First-principles data

Task: estimate the r2SCAN meta-GGA result for Sr6Si2N (space group Fm-3m).
Answer: unit cell volume 1098 Å³ and number of formula units Z 4

Q: What does r2SCAN meta-GGA give for Ga4Al3As3Sb4 (space group R3m)?
A: The conventional cell volume (hexagonal axes) is 1109 Å³, the number of atoms in the cell is 42 and the volume per atom is 26.41 Å³.

Task: estimate the LDA+SOC result for Fr₂KH₃ (space group I4/mmm, no. 139).
Answer: cell volume V (Z = 2) 319.2 Å³

Task: estimate the r2SCAN meta-GGA result for Ag₂SrSiTe₄ (space group I222, no. 23).
Answer: cell volume V (Z = 2) 496.0 Å³ and volume per atom 31.00 Å³

Q: What does SevenNet-0+D3(BJ) (machine-learned potential) give for Sr₂Ca₂AsBiO (space group I4mm, no. 107)?
A: The conventional cell volume (14 atoms) is 369.1 Å³.

Task: estimate the PET-OMAD-S (machine-learned potential) result for TaWMo₃N₅ (space group P3m1, no. 156).
Answer: unit cell volume (10 atoms) 101.0 Å³

Task: estimate the r2SCAN meta-GGA result for La₂NiPd (space group P2₁/m, no. 11).
Answer: volume of the unit cell (Z = 2) 193.7 Å³

Q: What does PBE0 give for antifluorite rubidium oxide?
A: The unit cell volume (Z = 4) is 309.7 Å³ and the volume per atom is 25.81 Å³.

Q: What does DFT-LDA give for Sc₂AlAs₃ (space group P6̄m2, no. 187)?
A: The cell volume V is 115.6 Å³, the number of formula units Z is 1 and the volume per atom is 19.26 Å³.

Task: estimate the WC result for Ru3Ge (space group Fm-3m).
Answer: unit cell volume 220.4 Å³ and number of atoms in the cell 16

Task: estimate the r2SCAN meta-GGA result for Sr₆S₅ (space group C2/m, no. 12).
Answer: cell volume 662.5 Å³ and number of atoms in the cell 22

Q: What does SevenNet-l3i5 (machine-learned potential) give for Ag₂AuVSe₄ (space group P4̄2m, no. 111)?
A: The cell volume V is 247.2 Å³, the number of formula units Z is 1 and the volume per atom is 30.90 Å³.

Q: What does r2SCAN meta-GGA give for Be₂Sn₃Se₃S₃Cl₄ (space group P1̄, no. 2)?
A: The cell volume is 900.0 Å³ and the number of formula units Z is 2.

Q: What does DFT (PBE) give for ordered W₀.₅Mo₀.₅N (space group P6̄m2, no. 187)?
A: The volume of the unit cell (4 atoms) is 41.16 Å³.

Q: What does PBEsol, at 300 K with vibrations, on the crystal relaxed again in that give for orthorhombic gadolinium aluminate?
A: The unit cell volume is 208.6 Å³ and the number of formula units Z is 4.

Q: What does PET-MAD-S 1.6 (machine-learned potential) give for La₂Ta₄Si₃GeC₂ (space group I4mm, no. 107)?
A: The unit cell volume is 420.7 Å³ and the number of formula units Z is 2.

Task: estimate the HSE06 hybrid DFT result for B₂AsP (space group P4̄m2, no. 115).
Answer: volume of the conventional unit cell 150.4 Å³ and number of atoms in the cell 12

Task: estimate the optB88-vdW result for Ru₂CuAl₆ (space group C2/m, no. 12).
Answer: conventional cell volume (Z = 2) 257.0 Å³ and volume per atom 14.28 Å³

Q: What does r2SCAN meta-GGA give for PaFe₂ (space group P6₃/mmc, no. 194)?
A: The unit cell volume (12 atoms) is 189.2 Å³ and the volume per atom is 15.77 Å³.

Q: What does DFT (PBEsol) give for Mg₃CdTe₃S (space group R3m, no. 160)?
A: The volume of the conventional unit cell (hexagonal axes, 24 atoms) is 733.8 Å³ and the volume per atom is 30.57 Å³.

Q: What does revPBE+D3 give for D019 Mn₃Ge?
A: The cell volume V (8 atoms) is 93.60 Å³.

Task: estimate the r2SCAN meta-GGA result for YbPd₂SiP (space group I4mm, no. 107).
Answer: cell volume V 166.0 Å³, number of atoms in the cell 10 and volume per atom 16.60 Å³

Q: What does r2SCAN meta-GGA give for EuCu₂SiS₄ (space group I4̄2m, no. 121)?
A: The cell volume is 309.9 Å³ and the number of atoms in the cell is 16.

Task: estimate the DFT-LDA result for GeSiN₂O (space group Cc, no. 9).
Answer: cell volume 254.7 Å³ and number of atoms in the cell 20

Q: What does r²SCAN+rVV10 give for Y₄IrTe₃ (space group Cmmm, no. 65)?
A: The unit cell volume (16 atoms) is 452.2 Å³.

Task: estimate the DFT (PBEsol) result for Ir₃In₂Al (space group P4/mmm, no. 123).
Answer: cell volume V (6 atoms) 92.96 Å³ and volume per atom 15.49 Å³

Task: estimate the r²SCAN+D3(BJ) result for BSCl (space group P2₁/m, no. 11).
Answer: cell volume 112.5 Å³ and number of formula units Z 2

Task: estimate the r2SCAN meta-GGA result for Sr2Pd4AuAs3 (space group P-4m2).
Answer: cell volume 202.9 Å³ and number of atoms in the cell 10

Task: estimate the r2SCAN meta-GGA result for CuAuTeSe₃ (space group P2₁/m, no. 11).
Answer: volume of the unit cell 294.0 Å³ and number of formula units Z 2

Task: estimate the r2SCAN meta-GGA result for Ag₂MgGeTe₄ (space group I4̄2m, no. 121).
Answer: cell volume 512.0 Å³ and number of atoms in the cell 16

Task: estimate the PET-MAD-S 1.6 (machine-learned potential) result for TaGeSi (space group P3₂12, no. 153).
Answer: unit cell volume (Z = 3) 135.4 Å³ and volume per atom 15.05 Å³

Q: What does r2SCAN meta-GGA give for Ti₃Ta₂NbGeSi₂ (space group Amm2, no. 38)?
A: The cell volume is 286.6 Å³ and the number of atoms in the cell is 18.